First-principles data

Q: What does r2SCAN give for the Ti_Nb defect in NbCuIn2 in P4/mmm (1-in-8 replacement)?
A: The substitution energy E_sub is -0.5 eV.

Task: estimate the r²SCAN+rVV10 result for BaAu4As2 in C2/m (remark: elastically unstable).
Answer: elastic modulus c46 3.0 GPa

Task: estimate the r2SCAN result for Ni2PdAs in Cmcm.
Answer: principal EFG component V_zz at the Ni site -2.46 ×10²¹ V/m², electric field gradient asymmetry η at the nickel nucleus 0.14, Ni quadrupolar coupling constant C_Q (absolute value) 9.62 MHz, highest nuclear quadrupole resonance frequency of nickel 4.83 MHz, principal EFG component V_zz at the As site -5.02 ×10²¹ V/m² and electric field gradient asymmetry η at the arsenic nucleus 0.86

Q: What does r²SCAN+U give for BaSrNi4V4O16 in I-4c2?
A: The ΔE_f is -2.3 eV atom⁻¹.

Task: estimate the WC result for CeAg3As2 in P-3m1 (cell parameters taken from CeAg3Sb2).
Answer: DOS within ~0.2 eV of E_F 1.382 states/eV per atom, spin polarization near the Fermi level 92.67 % and largest local magnetic moment (spin contribution) 0.904 Bohr magnetons

Task: estimate the r²SCAN+SOC result for Ba3CaTiWO9 in P63mc.
Answer: valence-band spin-splitting energy 0.00 meV and spin splitting of the conduction band 0.00 meV

Q: What does r2SCAN give for Zn2ScAsO6 in C2/c?
A: The elastic modulus c46 is 1.4 GPa.

Task: estimate the PBEsol result for Mn5Si in Cmmm.
Answer: bulk modulus K 262 GPa

Q: What does r²SCAN+rVV10 give for BaHgNpBr6 in P312?
A: The magnitude of the Np spin magnetic moment with spin-orbit coupling is 2.86 Bohr magnetons and the total spin magnetic moment with spin-orbit coupling is 2.88 μB per formula unit.

Q: What does r²SCAN+U give for Cu2Mn3Ti(PO4)6 in P1?
A: The ΔE_f is -2.2 eV atom⁻¹.

Q: What does r²SCAN+rVV10 give for CsSnPS4 in Pnma?
A: The E_hull is 16 meV atom⁻¹, the atomization energy per atom is 3.64 eV atom⁻¹, the mass per unit volume is 3.61 g/cm³ and the formation energy with SOC is -0.770 eV atom⁻¹.
Measurements on CsSnPS4 (monoclinic) find a density of 3.5617 g/cm³ (100 K, calculated from X-ray cell).

Task: estimate the r²SCAN, from the elastic constants result for Y2ZrO5 in P21/c.
Answer: polycrystalline P-wave velocity V_P 7.01 km s⁻¹, polycrystalline shear wave velocity v_s 3.79 km s⁻¹ and elastic Debye temperature 529 K